DFT results

Compound & Symmetry & Theory & Remark & Result \\
\hline
Ru$_{3}$PtAl$_{4}$ & R$\bar{3}$m, #166 & PET-MAD-S 1.6 (machine-learned potential) & - & cell volume V (hexagonal axes) 321.6 Å³; number of atoms in the cell 24 \\
MnV$_{5}$Cr$_{2}$ & I4/mmm, #139 & PBEsol & - & cell volume V 192.1 Å³; number of formula units Z 2; volume per atom 12.00 Å³ \\
SrMg3Cd2 & P6/mmm & OFR2 & - & cell volume V 152.1 Å³; number of atoms in the cell 6 \\
MgCuO2 & No. 67 & LDA & - & cell volume V (Z = 4) 143.9 Å³ \\
SnS$_{2}$ & P4$_{2}$/nmc, #137 & LDA & - & cell volume V 143.2 Å³; number of atoms in the cell 6; volume per atom 23.87 Å³ \\
MnFe$_{2}$Co & Pmmm, #47 & SevenNet-0 (machine-learned potential) & - & cell volume V (4 atoms) 45.94 Å³ \\
BaSrSb$_{4}$ & Pm, #6 & r²SCAN+rVV10 & - & cell volume V 201.4 Å³; number of formula units Z 1 \\
CdCoF$_{4}$ & Cmmm, #65 & RPBE & - & cell volume V 176.3 Å³; number of atoms in the cell 12 \\
β-Ag$_{2}$CdI$_{4}$ & I$\bar{4}$2m, #121 & r²SCAN & - & cell volume V 539.6 Å³; number of atoms in the cell 14 \\
BaSr$_{3}$Pt & I4mm, #107 & r²SCAN+rVV10 & - & cell volume V 463.3 Å³; number of atoms in the cell 10; volume per atom 46.33 Å³ \\
CsLiGe$_{2}$ & Fd$\bar{3}$m, #227 & r²SCAN & - & cell volume V (64 atoms) 2006 Å³; volume per atom 31.34 Å³ \\
C$_{8}$H$_{24}$AuIP$_{2}$ & Cmcm, #63 & r²SCAN+rVV10 & - & cell volume V (Z = 4) 1644 Å³; volume per atom 11.42 Å³ \\
LaMgSb$_{2}$ & P4/nmm, #129 & r²SCAN & - & cell volume V (8 atoms) 226.7 Å³; volume per atom 28.34 Å³ \\
YAu4In5Sn2 & P-42m & PBEsol & - & cell volume V (12 atoms) 288.0 Å³ \\
Sr$_{3}$CuGa$_{2}$ & C2/c, #15 & r²SCAN & - & cell volume V 721.7 Å³; number of formula units Z 4 \\
wurtzite MgTe & - & PET-MAD-S 1.6 (machine-learned potential) & - & cell volume V 135.3 Å³; number of formula units Z 2 \\
L10 PdFe & P4/mmm, #123 & MACE-MPA-0 (machine-learned potential) & not the ground state & cell volume V (2 atoms) 28.05 Å³ \\
CoNi$_{12}$Ga$_{3}$ & Im$\bar{3}$m, #229 & r²SCAN & - & cell volume V 351.0 Å³; number of atoms in the cell 32 \\
Sr2TiRuO6 & P4/mmm & PBE & - & cell volume V 122.6 Å³; number of atoms in the cell 10 \\
Lu2Ni3Si & P63/mmc & r²SCAN & - & cell volume V (12 atoms) 175.7 Å³ \\
Ni3Sn4 & C2/m & r²SCAN & - & cell volume V 248.8 Å³; number of formula units Z 2; volume per atom 17.77 Å³ \\
MgHfN2 & R-3m & HSE06 & - & cell volume V (hexagonal axes, Z = 3) 134.4 Å³ \\
BiCoSbO$_{6}$ & P4$_{2}$nm, #102 & r²SCAN+U & - & cell volume V (Z = 2) 216.4 Å³; volume per atom 12.02 Å³ \\
SiGe$_{5}$N$_{8}$ & Pm, #6 & PBEsol & - & cell volume V (14 atoms) 168.4 Å³ \\